First-principles data

* tetragonal Bi2O10SbTa [P4mm, tetragonal]: DFT-PBEsol unit cell volume 290.7 Å³, number of atoms in the cell 14, volume per atom 20.76 Å³
* monoclinic As2B3GaPSb [Cm, monoclinic]: PET-OMat-S (machine-learned potential) unit cell volume 267.6 Å³, number of formula units Z 2
* rhombohedral GeMgO6Y2 [R-3, rhombohedral]: PBEsol+U cell volume V (hexagonal axes) 330.3 Å³, number of formula units Z 3
* hexagonal GaHfPt2 [P63/mmc, hexagonal]: PET-OMAD-S (machine-learned potential) unit cell volume 134.1 Å³, number of formula units Z 2, volume per atom 16.76 Å³
* orthorhombic Eu2GeRu [Amm2, orthorhombic]: DFT (r2SCAN) volume of the unit cell (Z = 2) 201.8 Å³, volume per atom 25.22 Å³
* orthorhombic AlS3Y [Pnma, orthorhombic]: DFT (r2SCAN) cell volume V (20 atoms) 384.6 Å³, volume per atom 19.23 Å³
* cubic IrReV6 [Pm-3, cubic]: DFT (r2SCAN) unit cell volume (8 atoms) 108.5 Å³, volume per atom 13.56 Å³
* rhombohedral Cd3S2Te [R3m, rhombohedral]: DFT-PBEsol unit-cell volume (hexagonal axes, 18 atoms) 497.4 Å³
* trigonal HfN3Sc2 [P-3m1, trigonal]: DFT (r2SCAN) unit cell volume (6 atoms) 68.58 Å³
* monoclinic Ge2In2O7: HSEsol volume of the conventional unit cell (22 atoms) 278.5 Å³
* tetragonal Co2MnNi [P4/mmm, tetragonal]: DFT-PBEsol unit-cell volume 41.25 Å³, number of atoms in the cell 4
* orthorhombic Br2Cu3Se [Imm2, orthorhombic]: DFT (r2SCAN) unit cell volume (Z = 2) 264.1 Å³, volume per atom 22.01 Å³
* trigonal IrRu [P-3m1, trigonal]: PET-OMAD-S (machine-learned potential) cell volume (4 atoms) 54.64 Å³
* GeS2-II: PET-MAD-S 1.6+D3(BJ) (machine-learned potential) unit-cell volume (12 atoms) 281.4 Å³
* Sr3C3Te [P-6m2]: DFT (r2SCAN) unit cell volume (7 atoms) 170.0 Å³
* AuAsTe4 [C2/m]: vdW-DF3-opt1 unit cell volume 320.5 Å³, number of formula units Z 2
* tetragonal HgK2O2 [I4/mmm, tetragonal]: DFT (r2SCAN) conventional cell volume (Z = 2) 213.3 Å³, volume per atom 21.33 Å³
* NaReO4 [I41/amd]: hybrid DFT (HSE06) conventional cell volume 384.2 Å³, number of atoms in the cell 24, volume per atom 16.01 Å³
* tetragonal H2I4KRb [I422, tetragonal]: DFT (LDA) unit-cell volume 513.9 Å³, number of formula units Z 2
* monoclinic ordered Sn0.5Ge0.5O2 [P2, monoclinic]: rigid-ion Morse (force field) unit cell volume (18 atoms) 332.3 Å³
* orthorhombic Dy6HgSi2 [Immm, orthorhombic]: r²SCAN+rVV10 unit cell volume 914.4 Å³, number of atoms in the cell 36
* monoclinic Al6BeO10 [P21/c, monoclinic]: PBE+D3 volume of the unit cell 1190 Å³, number of formula units Z 8
* tetragonal Au9NiTa2 [P4/mmm, tetragonal]: DFT-PBEsol unit cell volume (12 atoms) 199.9 Å³, volume per atom 16.66 Å³
* CaInO2Br [C2/m]: DFT-PBEsol unit cell volume 373.8 Å³, number of formula units Z 4, volume per atom 18.69 Å³
* rhombohedral MgSe2Zn [R3m, rhombohedral]: DFT-PBE unit cell volume (hexagonal axes) 302.3 Å³, number of formula units Z 3
* rhombohedral ClCs2F [R-3m, rhombohedral]: PET-MAD-S 1.6 (machine-learned potential) unit cell volume (hexagonal axes, Z = 3) 406.5 Å³
* orthorhombic AgRbSe4Y2 [Cmcm, orthorhombic]: r²SCAN+rVV10 unit-cell volume 867.8 Å³, number of formula units Z 4, volume per atom 27.12 Å³
* Cu2BeSiS4 [I-4]: hybrid DFT (HSE06) unit cell volume 268.5 Å³, number of atoms in the cell 16
* cubic CoPd3V12 [Fm-3, cubic]: MACE-MPA-0 (machine-learned potential) unit-cell volume (64 atoms) 859.5 Å³
* Co2AuSn [P4/mmm]: PET-OMat-S (machine-learned potential) unit cell volume (Z = 1) 58.75 Å³
* tetragonal Cu2In2NiRhZr2 [P-4m2, tetragonal]: optPBE-vdW conventional cell volume (8 atoms) 134.7 Å³
* monoclinic CsI8PaTl2 [P2/m, monoclinic]: r²SCAN+rVV10 unit-cell volume 555.1 Å³, number of atoms in the cell 12